Calculated properties

With r2SCAN+rVV10, we obtain for SnH2F2 (P21) an avg. Bader charge (Sn) of 1.59 e, an avg. Bader charge (H) of -0.01 e and an avg. Bader charge (F) of -0.79 e.

Calculations on AlAg₃La₃ (#12) with r2SCAN meta-GGA yield an avg. Bader charge (La) of 1.28 e, an avg. Bader charge (Ag) of -1.35 e and an avg. Bader charge (Al) of 0.23 e.

With r2SCAN meta-GGA, we obtain for RuSc₂BiO₈ (#65) an avg. Bader charge (Bi) of 2.52 e, an avg. Bader charge (Sc) of 2.14 e, an avg. Bader charge (Ru) of 2.16 e and an avg. Bader charge (O) of -1.12 e.

With r2SCAN meta-GGA, we obtain for Sr3Ni7B2 (R-3m) an avg. Bader charge (Sr) of 1.21 e, an avg. Bader charge (Ni) of -0.42 e and an avg. Bader charge (B) of -0.35 e.

Calculations on Np₂TlRb₃Se₆ (#12) with r2SCAN+rVV10 yield an avg. Bader charge (Rb) of 0.79 e, an avg. Bader charge (Tl) of 0.50 e, an avg. Bader charge (Np) of 1.90 e and an avg. Bader charge (Se) of -1.12 e.

With r2SCAN meta-GGA, we obtain for Pd₂SrGeSi (#107) an avg. Bader charge (Sr) of 1.41 e, an avg. Bader charge (Pd) of -0.68 e, an avg. Bader charge (Ge) of -0.20 e and an avg. Bader charge (Si) of 0.15 e.

With r2SCAN+U, we obtain for MgMn₅TiP₆O₂₄ (#1) an avg. Bader charge (Mg) of 1.79 e, an avg. Bader charge (Mn) of 1.72 e, an avg. Bader charge (Ti) of 2.46 e, an avg. Bader charge (P) of 3.89 e and an avg. Bader charge (O) of -1.51 e.

With r2SCAN meta-GGA, we obtain for Al₄Ba₇Si₉ (#42) an avg. Bader charge (Ba) of 1.20 e, an avg. Bader charge (Al) of 1.33 e and an avg. Bader charge (Si) of -1.53 e.

With r2SCAN meta-GGA, we obtain for GaIr₂BaAs (#107) an avg. Bader charge (Ba) of 1.32 e, an avg. Bader charge (Ir) of -0.67 e, an avg. Bader charge (Ga) of 0.22 e and an avg. Bader charge (As) of -0.19 e.

With r2SCAN meta-GGA, we obtain for Cu₆Si (#166) an avg. Bader charge (Cu) of -0.01 e and an avg. Bader charge (Si) of 0.07 e.

With r2SCAN+rVV10, we obtain for IrSr₂N (#123) an avg. Bader charge (Sr) of 1.20 e, an avg. Bader charge (Ir) of -0.90 e and an avg. Bader charge (N) of -1.37 e.

With r2SCAN meta-GGA, we obtain for V5Cr4Ni (P4/mmm) an avg. Bader charge (V) of 0.55 e, an avg. Bader charge (Cr) of -0.43 e and an avg. Bader charge (Ni) of -1.04 e.